{"compound": "CaLaPd2As2", "space_group": "P-3m1", "method": "hybrid DFT (HSE06)", "theoretical E_gap [eV]": 0.00}
{"compound": "Zn2C3", "space_group": "C2/m", "method": "hybrid DFT (HSE06)", "remark": "doubtful", "theoretical E_gap [eV]": 1.48}